| Crystal | Space group | Method | Result |
|---|---|---|---|
| C7GeSi6 | No. 119 | GFN1-xTB (tight binding) | cell volume 319.3 Å³; number of formula units Z 2 |
| TiCr3N4 | Pm-3m | PBE | cell volume 73.19 Å³; number of formula units Z 1; volume per atom 9.148 Å³ |
| Ca4GeO8Si | No. 65 | r2SCAN | cell volume 312.3 Å³; number of atoms in the cell 28 |
| BaGa2O4 | P6322 | SevenNet-0 (machine-learned potential) | cell volume 231.8 Å³; number of atoms in the cell 14; volume per atom 16.55 Å³ |